vdW-DF2 run on OsSe2 (osmium diselenide) in Pa-3 finished: cell volume V (Z = 4) = 241.7 Å³, volume per atom = 20.14 Å³
DFT (PBE) run on antifluorite Na2Se in Fm-3m finished: volume of the unit cell (Z = 4) = 321.7 Å³
r2SCAN meta-GGA run on BaPb2SrTe4 in P2/m finished: volume of the conventional unit cell (8 atoms) = 304.2 Å³
DFT-LDA run on In4S2SeTe in Pm finished: unit cell volume = 202.2 Å³, number of formula units Z = 1
r2SCAN meta-GGA run on Ag2CrFeSe4 in R3m finished: volume of the unit cell (hexagonal axes, Z = 3) = 511.7 Å³
DFT (PBEsol) run on SnHg2Zn2S5 in C2221 finished: unit cell volume = 959.5 Å³, number of atoms in the cell = 40, volume per atom = 23.99 Å³
DFT-LDA run on HfZrO4 in I-4m2 finished: unit cell volume (12 atoms) = 164.7 Å³, volume per atom = 13.72 Å³
PET-OMat (a learned potential that was trained on PBE), at its own relaxed structure and not DFT's run on rock-salt titanium carbide in Fm-3m finished: cell volume (8 atoms) = 81.60 Å³, volume per atom = 10.20 Å³
BLYP run on LaCoIr in Imma finished: unit cell volume = 223.3 Å³, number of atoms in the cell = 12, volume per atom = 18.61 Å³
DFT (PBE) run on CsCl-type TaW finished: unit-cell volume = 34.08 Å³, number of atoms in the cell = 2
HSE06+D3 run on BHS in P2_1/m finished: conventional cell volume (Z = 2) = 83.01 Å³
rev-vdW-DF2 run on CaGeNaTl in F-43m finished: cell volume V = 399.8 Å³, number of formula units Z = 4
r2SCAN meta-GGA run on Co2Mg2Y7 in Imm2 finished: unit cell volume = 603.9 Å³, number of atoms in the cell = 22, volume per atom = 27.45 Å³
HSE06 hybrid DFT run on Hf2Zr4RuSn2 in Amm2 finished: cell volume (18 atoms) = 387.4 Å³
r²SCAN+D3(BJ) run on HfMgO7Si2 in C2 finished: unit cell volume (Z = 2) = 249.3 Å³
DFT (PBE) run on Nb2O8TiV in Pmmm finished: cell volume V = 135.0 Å³, number of formula units Z = 1
r²SCAN+rVV10 run on NbS2 (niobium disulfide) in Cmcm finished: volume of the unit cell = 234.8 Å³, number of formula units Z = 4
rMS-RPBEl run on Ag2Ta5W in P-4m2 finished: unit cell volume = 138.2 Å³, number of formula units Z = 1
rev-vdW-DF2 run on Ta5W in Cmmm finished: unit cell volume (Z = 2) = 210.6 Å³
DFT (PBE) run on CdHgSe2 in Pmn2_1 finished: cell volume = 242.0 Å³, number of formula units Z = 2
HSE06 hybrid DFT run on Al3As3GaInSb2 in C222 finished: volume of the conventional unit cell = 1057 Å³, number of formula units Z = 4
HSEsol run on Ba24I30RhSb5 in C2/m finished: unit cell volume (120 atoms) = 5855 Å³
r2SCAN meta-GGA run on IKO6Sr2 in P2_1/c finished: unit cell volume (20 atoms) = 306.2 Å³
HSE06 hybrid DFT run on Mg3Se8V2 in R-3m finished: volume of the conventional unit cell (hexagonal axes, 39 atoms) = 978.8 Å³, volume per atom = 25.10 Å³
DFT (PBEsol) run on PbBe2Ge2 in P4/nmm finished: cell volume V (Z = 2) = 167.5 Å³
DFT (PBE) run on CoGeNiSi in P2_1 finished: unit cell volume = 95.53 Å³, number of formula units Z = 2, volume per atom = 11.94 Å³
r2SCAN meta-GGA run on B2Co5MnSc2 in P4/mbm finished: unit-cell volume (20 atoms) = 224.4 Å³
DFT-LDA run on Ba2CaSrTe4 in P2/m finished: unit cell volume (8 atoms) = 292.7 Å³
DFT (PBE) run on Mg3O4Zn in C2/m finished: unit cell volume = 155.9 Å³, number of formula units Z = 2, volume per atom = 9.745 Å³
r2SCAN meta-GGA run on Ga6PdY in P4/mmm finished: conventional cell volume = 146.3 Å³, number of atoms in the cell = 8
DFT (PBEsol) run on CuPt-ordered GaInSb2 finished: unit-cell volume (hexagonal axes) = 376.8 Å³, number of atoms in the cell = 12
MACE-MPA-0 (machine-learned potential) run on Fe4Ga3Ge in P4/mmm (remark: doubtful: it relaxed to a cell whose proportions differ from the given one's by over 8%) finished: volume of the conventional unit cell (8 atoms) = 99.18 Å³, volume per atom = 12.40 Å³